| crystal | symmetry | method | result |
|---|---|---|---|
| Ni2BiTe | P-6m2 | r2SCAN meta-GGA | DOS at EF with SOC 0.65 per eV per atom |
| Hf2CrPd | No. 123 | r2SCAN meta-GGA | DOS at EF with SOC 0.67 per eV per atom |
| Sr2IrSn6 | Amm2 | r2SCAN meta-GGA | DOS at EF with SOC 0.48 per eV per atom |
| MnAu14Ga | Amm2 | r2SCAN meta-GGA | DOS at EF with SOC 0.32 per eV per atom |
| Zr5ZnSn3 | P63/mcm | r2SCAN meta-GGA | DOS at EF with SOC 0.67 per eV per atom |
| Y7OsBr12 | No. 148 | r2SCAN+rVV10 | DOS at EF with SOC 0.22 per eV per atom |
| Ca2PtGe | No. 11 | r2SCAN meta-GGA | DOS at EF with SOC 0.33 per eV per atom |
| Mg5TiIr6 | No. 71 | r2SCAN meta-GGA | DOS at EF with SOC 0.40 per eV per atom; SOC-corrected cohesive energy 4.79 eV atom⁻¹ |
| HfCu8In3 | No. 160 | r2SCAN meta-GGA | DOS at EF with SOC 0.24 per eV per atom |
| MnFe2Pt | No. 139 | r2SCAN meta-GGA | DOS at EF with SOC 0.62 per eV per atom; SOC-corrected cohesive energy 4.62 eV atom⁻¹ |
| IrGa4Al | No. 140 | r2SCAN meta-GGA | DOS at EF with SOC 0.39 per eV per atom |
| Ba7Al4Bi9 | No. 59 | r2SCAN+rVV10 | DOS at EF with SOC 0.04 per eV per atom |
| Ca2SnBi | No. 123 | r2SCAN+rVV10 | DOS at EF with SOC 0.39 per eV per atom |
| La2IrGe3 | No. 25 | r2SCAN meta-GGA | DOS at EF with SOC 0.50 per eV per atom |
| V6RhSn | No. 200 | r2SCAN meta-GGA | DOS at EF with SOC 0.89 per eV per atom |
| SrSnSe2F | P4/nmm | r2SCAN meta-GGA | DOS at EF with SOC 0.14 per eV per atom |
| Sc6CoSb2 | No. 189 | r2SCAN meta-GGA | DOS at EF with SOC 0.60 per eV per atom |
| ordered CuTe0.25Se0.5S0.25 | No. 82 | r2SCAN meta-GGA | DOS at EF with SOC 0.70 per eV per atom |
| Er3Os | No. 62 | r2SCAN meta-GGA | DOS at EF with SOC 0.61 per eV per atom |
| Y5Cu2Au | I4/mcm | r2SCAN meta-GGA | DOS at EF with SOC 1.03 per eV per atom |
| Sn3Se4 | C2/m | r2SCAN+rVV10 | DOS at EF with SOC 0.37 per eV per atom |
| Ca2Cu4InSn3 | No. 115 | r2SCAN meta-GGA | DOS at EF with SOC 0.37 per eV per atom |
| BaAu4In2 | No. 140 | r2SCAN meta-GGA | DOS at EF with SOC 0.43 per eV per atom |
| Sr3MgSn6 | No. 167 | r2SCAN meta-GGA | DOS at EF with SOC 0.43 per eV per atom |